Calculated properties

Ag1 O3 Os1 (space group Pnma) by r²SCAN with spin-orbit coupling → magnetic canting angle θ 2.52 °, weak ferromagnetic moment per magnetic atom 0.083 Bohr magnetons
CuMoF4 (space group I41md) by r²SCAN+U with spin-orbit coupling → magnetic canting angle θ 0.28 °, weak ferromagnetic moment per magnetic atom 0.013 Bohr magnetons